We ran PBEsol on tetragonal ordered Mg0.5Hg0.25Zn0.25S (#115) and found that its lowest zone-center optical phonon frequency (negative if imaginary) is 32.16 cm⁻¹, its ε∞ (isotropic average) is 5.677 and its long-wavelength refractive index n∞ averaged over polarisation directions is 2.383.

We ran WC on rhombohedral TlKI2 (#160) (+4.5% axial strain in the [11-20] direction) and found that its lowest zone-center optical phonon frequency (negative if imaginary) is 45.83 cm⁻¹.

When tetragonal Pd2SrP2 (#123) is calculated with PET-OMat-S (machine-learned potential), the lowest zone-center optical phonon frequency (negative if imaginary) is 104.8 cm⁻¹.

When rhombohedral Ge3La2S6 (#160) is calculated with rVV10, the lowest zone-center optical phonon frequency (negative if imaginary) is 27.78 cm⁻¹.

We ran PET-OMat-S (machine-learned potential) on tetragonal Ir2MnTa (#119) (remark: not the ground state) and found that its lowest zone-center optical phonon frequency (negative if imaginary) is 103.5 cm⁻¹.

We ran r2SCAN on orthorhombic InTlS (#63) (ε_biax = -1.6% in the (001) plane) and found that its lowest zone-center optical phonon frequency (negative if imaginary) is 30.14 cm⁻¹.

When orthorhombic ZnPtSr2 (#38) is calculated with HSE06, the lowest zone-center optical phonon frequency (negative if imaginary) is 69.76 cm⁻¹.

We ran HSE06 on orthorhombic GaAuZr2 (#47) and found that its lowest zone-center optical phonon frequency (negative if imaginary) is 97.84 cm⁻¹.